Computed values

According to HSE, TaAl (space group P213, #198) has a volume of the conventional unit cell of 136.5 Å³ and a number of atoms in the cell of 8.

According to r²SCAN, ZnGeC (space group P1, #1) has a volume of the conventional unit cell (Z = 24) of 1182 Å³.

At the SOGGA level, Ra2SeF2 (space group I4/mmm, #139) shows a volume of the conventional unit cell (Z = 2) of 253.2 Å³ and a volume per atom of 25.32 Å³.

According to GAM, Co4AlIn2Ge (space group Pmmm) has a volume of the conventional unit cell (Z = 1) of 109.2 Å³.